La3CmO7 (Cmcm) | r²SCAN | magnitude of the Cm spin magnetic moment with spin-orbit coupling 4.77 μB | total spin moment M_spin with spin–orbit coupling (SOC) 4.82 μB per formula unit
Bi2FeTiO6 (P1) | r2SCAN+U | magnitude of the Fe spin magnetic moment with spin-orbit coupling 3.38 μB
NpCa4N4 (C2/m) | r²SCAN | magnitude of the Np spin magnetic moment with spin-orbit coupling 1.47 μB
PaNaF5 (C2/c) | r²SCAN | magnitude of the Pa spin magnetic moment with spin-orbit coupling 0.71 μB